First-principles data

Formula; Theory; Remark; Result
a-ITZO (Sn:Zn:In = 60:27:13); r2SCAN meta-GGA; a learned potential made the glass; static dielectric constant 14.275
amorphous silicon strontium phosphorus oxide (Sr/(Si+Sr+P) = 0.23, P/(Si+Sr+P) = 0.22); r2SCAN meta-GGA; a learned potential made the glass; static dielectric constant 5.896
a-Ge–Sb–Te (23 at.% Ge, 23 at.% Sb and 54 at.% Te); r2SCAN meta-GGA; a learned potential made the glass; static dielectric constant 42.732
amorphous silicon yttrium strontium oxide (Y/(Si+Y+Sr) = 0.3, Sr/(Si+Y+Sr) = 0.11); r2SCAN meta-GGA; a learned potential made the glass; static dielectric constant 9.315
a-SiAlYON (20 at.% Si, 11.2 at.% Al, 7.3 at.% Y, 49.2 at.% O and 12.3 at.% N); r2SCAN meta-GGA; a learned potential made the glass; static dielectric constant 9.05
a-AlSiON (32.1 at.% Al, 10.1 at.% Si, 36.4 at.% O and 21.4 at.% N); r2SCAN meta-GGA; a learned potential made the glass; static dielectric constant 8.541
amorphous aluminum lead germanium zirconium oxide (Pb/(Al+Pb+Ge+Zr) = 0.23, Ge/(Al+Pb+Ge+Zr) = 0.16, Zr/(Al+Pb+Ge+Zr) = 0.15); r2SCAN meta-GGA; a learned potential made the glass; static dielectric constant 13.684
amorphous Zn63In37 oxide; r2SCAN meta-GGA; a learned potential made the glass; static dielectric constant 13.276
amorphous zinc gallium tin indium oxide (Ga/(Zn+Ga+Sn+In) = 0.23, Sn/(Zn+Ga+Sn+In) = 0.21, In/(Zn+Ga+Sn+In) = 0.07); r2SCAN meta-GGA; a learned potential made the glass; static dielectric constant 13.955
a-InGaZnO (atomic ratio In:Ga:Zn:O = 14.3:14.3:14.3:57.1); r2SCAN meta-GGA; a learned potential made the glass; "static dielectric constant 12.78; ε∞ 4.14"
a-Ge–Sb–Se–S (29 at.% Ge, 27 at.% Sb, 16 at.% Se and 28 at.% S); r2SCAN meta-GGA; a learned potential made the glass; static dielectric constant 22.511
a-SiAlON (29.9 at.% Si, 10 at.% Al, 30.6 at.% O and 29.4 at.% N); r2SCAN meta-GGA; a learned potential made the glass; static dielectric constant 6.930
amorphous indium zinc aluminum oxide (Zn/(In+Zn+Al) = 0.28, Al/(In+Zn+Al) = 0.16); r2SCAN meta-GGA; a learned potential made the glass; static dielectric constant 16.657
amorphous zirconium tantalum lanthanum oxide (Ta/(Zr+Ta+La) = 0.21, La/(Zr+Ta+La) = 0.05); r2SCAN meta-GGA; a learned potential made the glass; static dielectric constant 22.362
amorphous indium gallium aluminum oxide (In0.65Ga0.2Al0.15O1.5); r2SCAN meta-GGA; a learned potential made the glass; static dielectric constant 14.820
a-SiBaBON (22.5 at.% Si, 13.2 at.% Ba, 6.8 at.% B, 35.6 at.% O and 21.9 at.% N); r2SCAN meta-GGA; a learned potential made the glass; static dielectric constant 9.810
amorphous Hf64Al36 oxide; r2SCAN meta-GGA; a learned potential made the glass; static dielectric constant 16.4
amorphous B45N45H10 at 2.559 g/cm³; r2SCAN meta-GGA; a learned potential made the glass; static dielectric constant 7.28
amorphous boron lanthanum silicon oxide (La/(B+La+Si) = 0.26, Si/(B+La+Si) = 0.18); r2SCAN meta-GGA; a learned potential made the glass; static dielectric constant 9.089
a-SiLaON (30.8 at.% Si, 8.7 at.% La, 32.1 at.% O and 28.4 at.% N); r2SCAN meta-GGA; a learned potential made the glass; static dielectric constant 11.018
amorphous Zn40In28Hf18Ge14 oxide; r2SCAN meta-GGA; a learned potential made the glass; static dielectric constant 15.124